| Formula | Space group | Functional | Magnetic moment [μB/atom] |
|---|---|---|---|
| scandium beryllium aluminum germanide (Sc₃BeAl₃Ge₂) | P6̄2m | r2SCAN | 0.0 |
| manganese iron fluoride (MnFeF₅) | P4/n | r2SCAN+U | 0.0 |
| Li₂B₂TeSe₃ | C2 | r2SCAN | 0.0 |
| gold mercury lead antimonide (Au₄HgPbSb₂) | Pm | r2SCAN | 0.0 |
| CuGe₂ICl₂ | P3̄m1 | r2SCAN+D4 | 0.0 |
| SrAuH | P-6m2 | r2SCAN | 0.0 |
| K₂Y₂As₂O | I4/mmm | r2SCAN | 0.0 |
| barium zirconium titanium oxide (Ba₂ZrTiO₆) | Fm3̄m | PBEsol | 0.0 |
| ordered Ga₀.₅Al₀.₅ | P4/nmm | PBEsol | 0.0 |
| K3H | Cmcm | r2SCAN+rVV10 | 0.0 |
| Zr6CoTl2 | P-62m | r2SCAN | 0.2 |
| YbPd3B | Pm-3m | r2SCAN | 0.0 |
| chromium titanium fluoride (CrTiF₆) | I4/mmm | r2SCAN+U | 0.0 |
| lithium beryllium fluoride (Li₂BeF₄) | Pnma | r2SCAN | 0.0 |
| Li₂Mg(CO₃)₂ | C2/m | r2SCAN+rVV10 | 0.0 |
| calcium cadmium tin sulfide (Ca₂CdSnS₄) | I4/mmm | vdW-DF-cx | 0.0 |